Calculations on ZrBe2 (space group Cmmm) with r²SCAN yield a cell volume V (Z = 2) of 81.90 Å³ and a volume per atom of 13.65 Å³.
With PET-OMAD-S (machine-learned potential), we obtain for wurtzite MgTe a unit cell volume of 133.3 Å³ and a number of formula units Z of 2.
With HSE06+D3, we obtain for trigonal GeSb4Te7 (space group P-3m1) a conventional cell volume (Z = 1) of 352.6 Å³ and a volume per atom of 29.38 Å³.
Calculations on GeSiO4 (space group Cmmm) with CHGNet 0.3.0 (machine-learned potential) yield a volume of the unit cell of 106.3 Å³, a number of formula units Z of 2 and a volume per atom of 8.855 Å³.
Calculations on Al2YLaO6 (space group R32) with GGA-PBE yield a volume of the conventional unit cell (hexagonal axes) of 322.7 Å³ and a number of atoms in the cell of 30.
With r²SCAN, we obtain for FeMnMo (space group R-3m) a volume of the unit cell (hexagonal axes) of 695.0 Å³, a number of atoms in the cell of 54 and a volume per atom of 12.87 Å³.
With CHGNet 0.3.0 (machine-learned potential), we obtain for Ca2NI (space group R-3m) a unit cell volume (hexagonal axes, Z = 3) of 281.2 Å³ and a volume per atom of 23.44 Å³.
Calculations on TaLaBa2O6 (space group P21/c) with HSE yield a unit cell volume (20 atoms) of 321.8 Å³ and a volume per atom of 16.09 Å³.
With GGA-PBE, we obtain for MoNb (space group Cmmm) a unit-cell volume of 67.71 Å³ and a number of formula units Z of 2.
With vdW-DF-cx, we obtain for GaMoOF2 (space group P4/mmm) (remark: doubtful) a volume of the conventional unit cell (Z = 1) of 69.42 Å³.
Calculations on sphalerite (ZnS) with r²SCAN yield a conventional cell volume of 156.5 Å³, a number of atoms in the cell of 8 and a volume per atom of 19.56 Å³.
With HSEsol, we obtain for MgIn2 (space group I4/mcm) a unit cell volume (Z = 4) of 292.0 Å³.
With sX-LDA, we obtain for Au2Nb (space group P6/mmm) a unit-cell volume (Z = 1) of 50.52 Å³.
With GGA-PBE, we obtain for perovskite BaZrS3 (space group Pnma) a unit cell volume (Z = 4) of 505.9 Å³.
Calculations on AlIn3SbTe3 (space group Immm) with r²SCAN yield a conventional cell volume (Z = 2) of 455.1 Å³.
Calculations on Y3Si4 (space group Cmcm) with r²SCAN+rVV10 yield a unit cell volume (Z = 4) of 571.2 Å³.
With PET-MAD-S 1.6 (machine-learned potential), we obtain for Zn4MgS4Te (space group R3m) a volume of the unit cell (hexagonal axes) of 656.5 Å³ and a number of formula units Z of 3.
Calculations on vacancy-ordered double perovskite HfRb2Br6 (space group Fm-3m) with r²SCAN+rVV10 yield a unit-cell volume (36 atoms) of 1182 Å³.
With BEEF-vdW, we obtain for Na2AgScCl6 (space group R-3) a volume of the conventional unit cell (hexagonal axes) of 769.0 Å³ and a number of formula units Z of 3.
Calculations on PbSr4TeSe4 (space group I4/m) with GGA-PBEsol yield a volume of the unit cell (Z = 2) of 614.4 Å³.
With r²SCAN+rVV10, we obtain for alpha-VBiPb2O6 a volume of the conventional unit cell of 1281 Å³ and a number of formula units Z of 8.
Calculations on pyrite IrO2 with GGA-PBEsol yield a unit cell volume of 115.0 Å³, a number of formula units Z of 4 and a volume per atom of 9.581 Å³.
With r²SCAN, we obtain for In2PdBr4Cl2 (space group I4/mmm) a unit cell volume of 515.2 Å³, a number of atoms in the cell of 18 and a volume per atom of 28.62 Å³.
Calculations on In8Ir2CaSr (space group Pmm2) with r²SCAN yield a cell volume V of 285.1 Å³, a number of formula units Z of 1 and a volume per atom of 23.76 Å³.
Calculations on CH5N5O6PbS (space group P-1) with r²SCAN+rVV10 yield a unit cell volume (38 atoms) of 432.4 Å³ and a volume per atom of 11.38 Å³.
With r²SCAN, we obtain for NbHfC2 (space group R-3m) a volume of the conventional unit cell (hexagonal axes) of 141.7 Å³ and a number of atoms in the cell of 12.
Calculations on Sr4CdInSn2 (space group Pmm2) with GGA-PBEsol yield a unit cell volume of 273.6 Å³ and a number of atoms in the cell of 8.
Calculations on GaBAsSb (space group P3m1) with GGA-PBEsol yield a unit cell volume (4 atoms) of 77.68 Å³.
Calculations on Hf2Sc (space group C2/c) with r²SCAN yield a unit cell volume of 273.8 Å³, a number of formula units Z of 4 and a volume per atom of 22.82 Å³.
Calculations on YGeS (space group P4/nmm) with rMS-RPBEl yield a cell volume V of 126.8 Å³ and a number of formula units Z of 2.
Calculations on In2SeS (space group P-6m2) with PET-MAD-S 1.6+D3(BJ) (machine-learned potential) yield a unit cell volume of 222.9 Å³ and a number of atoms in the cell of 8.
Calculations on Ba2UN3 (space group Cmme) with r²SCAN yield a unit cell volume of 511.2 Å³, a number of formula units Z of 4 and a volume per atom of 21.30 Å³.